Calculated properties

## Sc2Zr2Se3S3 in #6
HSE06 results
conventional cell volume: 229.9 Å³
number of formula units Z: 1

## In2Se5 in #12
r²SCAN+rVV10 results
conventional cell volume (14 atoms): 381.4 Å³